According to DFT-r2SCAN, a carbon divacancy in 3C-carborundum (space group F-43m, #216) has a lowest energy found relative to the nearest-neighbour configuration for defects 4.36 Å apart in charge state 0 of 1.76 eV.
At the DFT-r2SCAN level, a C atom occupying an As lattice site paired with a C atom occupying an As lattice site in zinc-blende boron monoarsenide shows a lowest energy found relative to the nearest-neighbour configuration for defects 4.78 Å apart in charge state -2 of -0.35 eV.